DFT results

We ran r2SCAN+D3(BJ)-ATM on Ga$_{2}$Ge$_{2}$Lu (I4/mmm) and found that its density of electronic states g(E) within roughly 0.2 eV on either side of the Fermi level is 0.354 states/eV per atom.

We ran r2SCAN on K$_{3}$Np$_{2}$O$_{9}$Zn (P$\bar{3}$m1) and found that its Np-site μ$_{spin}$ magnitude (incl. SOC) is 0.47 μ_B.

We ran LDA on HfI$_{6}$Rb$_{2}$ (R$\bar{3}$) and found that its calculated minimum direct band gap is 2.062 eV.

We ran LDA on Cd$_{3}$SSe$_{2}$ (P3m1) and found that its average volume per atom is 26.3 A^3/atom.

When Bi$_{2}$CsFe$_{2}$ (I4/mmm) is calculated with PBEsol+DMFT, the calculated E$_{gap}$ is 0.00 eV.

When F$_{6}$HgSr$_{2}$ (Immm) is calculated with r2SCAN, the distance to the convex hull is 7 meV/atom, the cohesive energy E$_{c}$ is 4.39 eV/atom, the ρ is 5.82 g cm⁻³ and the SOC-corrected formation energy is -3.350 eV/atom.

When F$_{6}$GdK$_{3}$ (P2$_{1}$/c) is calculated with r2SCAN, the hole effective mass along the b axis is 45 m_0.

We ran r2SCAN+U+rVV10 on TiCaKCl6 (#15) and found that its average QTAIM atomic volume of K is 21.5 Å3, its average QTAIM atomic volume of Ca is 13.1 Å3, its average QTAIM atomic volume of Ti is 9.6 Å3 and its average QTAIM atomic volume of Cl is 34.4 Å3.